Computed values

Q: What does HSE06 give for KCsGe2H6 (Pm, #6)?
A: The unit-cell volume is 200.8 Å³ and the number of atoms in the cell is 10.

Task: estimate the LDA result for CsK3H4 (Pm-3m).
Answer: unit cell volume (8 atoms) 183.0 Å³

Q: What does r2SCAN give for Ag5In2Cl12 (silver indium chloride) (C2/m, #12)?
A: The conventional cell volume is 932.9 Å³, the number of formula units Z is 2 and the volume per atom is 24.55 Å³.

Q: What does r2SCAN give for intermetallic W3Al8 (C2/m, #12)?
A: The unit cell volume (Z = 2) is 327.8 Å³ and the volume per atom is 14.90 Å³.